{"formula": "HfOS", "sg": "P213", "case": "Dy on Hf's site, in the growth that favours it most", "xc": "r²SCAN with HSE06 band edges", "remark": "further charges may be stable", "formation energy with Fermi level in mid gap [eV]": 0.26}
{"formula": "crystalline MoTi/a-HfSiO₄, with 7 O/nm² at the interface", "xc": "DFT-r2SCAN", "remark": "a learned potential made the glass; this method failed its lab check", "effective work function [eV]": 4.279}
{"formula": "ordered Y₂OI₀.₅Br₁.₅", "sg": "No. 8", "xc": "vdW-DF-cx", "remark": "doubtful: it includes the strain energy of another functional's geometry", "energy of mixing from Y2OBr2 and Y2OI2 in the C2/m structure [meV/atom]": 3.615}
{"formula": "FeRh₂Se₄", "sg": "No. 12", "xc": "DFT-HSE06", "hole mass in the heaviest direction [m_e]": 1.2, "hole density of states mass [m_e]": 1.6, "effective density of valence states at 300 K [per cm³]": 5.3e+19}
{"formula": "Na₂CdSnS₄", "sg": "No. 5", "xc": "optB86b-vdW", "theoretical band gap [eV]": 1.8}
{"formula": "Ti₃O₅F", "sg": "No. 2", "xc": "DFT-HSE06", "sizes of the largest moments within atomic spheres (Ti) [μB]": 0.70}
{"formula": "Y₂Cr₃O₁₂", "sg": "No. 32", "xc": "DFT-r2SCAN", "formation energy [eV per atom]": -2.5}
{"formula": "CoAl5", "sg": "P4/mmm", "xc": "EAM (force field)", "lowest optical phonon at the zone centre (negative if imaginary) [cm⁻¹]": 85.65}
{"formula": "HfTi2W2N5", "sg": "R3m", "xc": "SevenNet-l3i5 (machine-learned potential)", "remark": "doubtful: it relaxed to a cell whose proportions differ from the given one's by over 8%; without LO-TO splitting", "highest zone-center phonon [cm⁻¹]": 602}
{"formula": "Ca2ZnBi2", "sg": "Cmc21", "xc": "r²SCAN+rVV10 shifted to the HSE06 gap", "theoretical onset above band gap [eV]": 0.11, "onset of direct absorption at 10 per μm [eV]": 1.77, "direct absorption at 589 nm [per μm]": 19, "efficiency of an ideal solar cell 0.5 μm thick by direct absorption [%]": 8.0}
{"formula": "La₆Pt₃Te", "sg": "No. 11", "xc": "DFT-r2SCAN", "formation energy [eV per atom]": -1.1}
{"formula": "NaScSi₂O₆", "sg": "No. 15", "case": "hole transport", "xc": "HSE06+SOC", "highest power factor over relaxation time (300 K) [×10¹⁰ W/(m K² s)]": 6.1, "highest power factor over relaxation time (600 K) [×10¹⁰ W/(m K² s)]": 15, "highest power factor over relaxation time (900 K) [×10¹⁰ W/(m K² s)]": 20}
{"formula": "Ti₂Ni₂SnSb", "sg": "No. 122", "case": "T/K = 300", "xc": "DFT-r2SCAN", "frequency below which heat is carried in 100 nm grains (50%) [cm-1]": 83, "frequency below which heat is carried in 100 nm grains (90%) [cm-1]": 197}
{"formula": "FeCoPt₇", "sg": "No. 149", "xc": "DFT-r2SCAN", "formation energy [eV per atom]": -0.2}
{"formula": "Au₂SnSb", "sg": "No. 47", "case": "recoil-free γ-ray resonance absorption by antimony-121", "xc": "DFT-r2SCAN", "isomer shift against InSb (Sb) [mm/s]": -1.88, "quadrupole coupling (Sb) [mm/s]": -1.34, "field gradient Vzz (Sb) [×10²¹ V/m²]": 3.06, "field gradient's asymmetry (Sb)": 0.36}
{"formula": "a-Te-Ge-Sb (17 at.% Ge and 17 at.% Sb, balance Te)", "xc": "a learned potential", "density [g/cm³]": 5.711, "number density [atoms/nm³]": 29.330, "mean coordination": 2.941}
{"formula": "BaZrO₃", "sg": "No. 140", "lab value": "BaZrO3 (cubic, Pm-3m): density 6.26 g/cm³ (theoretical density)", "xc": "DFT-r2SCAN", "energy above hull [meV/atom]": 0.0, "cohesive energy [eV/atom]": 6.85, "density [g/cm³]": 6.18}
{"formula": "RbFeTeO₆", "sg": "No. 149", "xc": "r²SCAN+SOC", "spin magnetisation [T]": 0.25}
{"formula": "CsRb₂V₃F₁₂", "sg": "No. 2", "xc": "r²SCAN+U", "mean Bader charge (Cs) [e]": 0.93, "mean Bader charge (Rb) [e]": 0.94, "mean Bader charge (V) [e]": 2.12, "mean Bader charge (F) [e]": -0.76}
{"formula": "NiAgZn₄(100)", "sg": "No. 12", "case": "17.2 Å thick", "xc": "r²SCAN+rVV10", "surface energy [J/m²]": 1.2}
{"formula": "Mn4B3N", "sg": "P-6m2", "xc": "DFT-r2SCAN", "largest atomic moment [μB]": 1.64, "magnetisation [T]": 0.00, "size of the spin polarisation at Fermi level [%]": 3}
{"formula": "KTl₂PuBr₆", "sg": "No. 14", "xc": "r²SCAN+U", "theoretical least direct gap [eV]": 2.03, "theoretical band gap with spin-orbit coupling [eV]": 1.78}
{"formula": "K2AgSb", "sg": "Cmcm", "case": "Ni on Ag's site", "xc": "DFT-HSE06", "transition level above valence band (+1/0) [eV]": 0.05, "transition level below conduction band (+1/0) [eV]": 1.64}
{"formula": "Zn₂InAl₂", "sg": "No. 139", "xc": "DFT-r2SCAN", "absorption of a small sphere in water (400 to 700 nm) [μm²/μm³]": 5.6, "absorption of a small sphere in water (700 to 1350 nm) [μm²/μm³]": 1.5}